Ta5C3N (space group No. 8)
functional: r²SCAN
net magnetic moment: 0.00 μB/formula unit

potassium disilicate (space group No. 15)
functional: r²SCAN
total spin moment: 0.00 μB/formula unit

IrAgCoCu (space group No. 156)
functional: r²SCAN
remark: another spin order may be lower
magnetic moment: 2.62 μB per formula unit

Co2CO (space group No. 187)
functional: PBE
remark: another spin order may be lower
magnetic moment: 2.07 μB/formula unit

Fe2Ga (space group No. 194)
functional: PBE
magnetic moment: 4.39 μB/formula unit

yttrium oxytelluride (space group No. 38)
functional: r²SCAN
net moment m per formula unit: 0.00 Bohr magnetons

NaCu2NbS4 (space group Ama2)
functional: r²SCAN+rVV10
net magnetic moment: 0.00 μB/formula unit

TaMo4 (space group No. 87)
functional: r²SCAN
net magnetic moment: 0.00 μB per formula unit